Simulation summary

Formula	Symmetry	Theory	Result
Ca1 O6 Pb2 Sr1	P4/mmm, no. 123	SevenNet-0 (machine-learned potential)	conventional cell volume (10 atoms) 155.1 Å³
Mo6 Ni1 Se8	R-3, no. 148	MACE-MPA-0 (machine-learned potential)	conventional cell volume (hexagonal axes) 912.6 Å³; number of atoms in the cell 45
O2 Ru1	P4_2/mnm, no. 136	PBE	conventional cell volume 63.82 Å³; number of atoms in the cell 6
Mn1 Ni2 Zn1	Pmmm, no. 47	PBE	conventional cell volume 48.78 Å³; number of formula units Z 1; volume per atom 12.19 Å³
La3 Pd5	Cmcm, no. 63	r2SCAN	conventional cell volume (Z = 4) 707.8 Å³
Bi1 Cd1 Cl1 O2	P2_1/m, no. 11	HSE06	conventional cell volume 195.7 Å³; number of atoms in the cell 10
B1 N1	P-6m2, no. 187	PET-OMAD-S (machine-learned potential)	conventional cell volume 11.55 Å³; number of formula units Z 1
Ca2 Nb1 O6 Ru1	I4/m, no. 87	revPBE	conventional cell volume (20 atoms) 246.7 Å³
Cs1 Cu6 Na1 S4	C2/m, no. 12	r2SCAN	conventional cell volume (48 atoms) 862.1 Å³; volume per atom 17.96 Å³
S3 Se1 W2	Pmn2_1, no. 31	PET-OMat-S+D3(BJ) (machine-learned potential)	conventional cell volume 218.4 Å³; number of formula units Z 2
Re1 S2 Se2 V1	P-6m2, no. 187	PBE+D3(BJ)	conventional cell volume (6 atoms) 109.2 Å³
LaInGa	P3m1	PET-MAD-S 1.6 (machine-learned potential)	conventional cell volume 78.43 Å³; number of atoms in the cell 3
Hg4 S1 Se7 Zn4	P1, no. 1	HSE06	conventional cell volume 410.4 Å³; number of formula units Z 1; volume per atom 25.65 Å³
Ge1 Se1 Sn1 Te1	Pm, no. 6	rVV10	conventional cell volume (8 atoms) 237.7 Å³
Mo1 Nb3	Cmcm, no. 63	PBEsol	conventional cell volume (16 atoms) 269.4 Å³; volume per atom 16.84 Å³
MoO2	Pbcn	PBEsol	conventional cell volume (Z = 4) 128.0 Å³; volume per atom 10.67 Å³
In2H2ClF3	Fmmm	PBEsol	conventional cell volume 586.4 Å³; number of formula units Z 4
Rh1 Si2 V2	P4/mbm, no. 127	PBEsol	conventional cell volume 129.9 Å³; number of atoms in the cell 10
Ag2 Ca3 Sn1	P4/mmm, no. 123	r2SCAN	conventional cell volume 155.9 Å³; number of formula units Z 1
O4 Rh1 V1	Cmcm, no. 63	r2SCAN+U	conventional cell volume 288.2 Å³; number of atoms in the cell 24
Cs1 Cu1 K4 Sb2	R-3m, no. 166	r2SCAN+rVV10	conventional cell volume (hexagonal axes) 871.9 Å³; number of formula units Z 3; volume per atom 36.33 Å³
Cu2SiS3	C2	r2SCAN	conventional cell volume 626.8 Å³; number of formula units Z 6
Ce3 La3 Mg1 Sn1	P-4m2, no. 115	PBEsol	conventional cell volume 226.9 Å³; number of atoms in the cell 8; volume per atom 28.36 Å³
Cu2 S4 Si1 Zn1	Pmn2_1, no. 31	r2SCAN	conventional cell volume (16 atoms) 286.6 Å³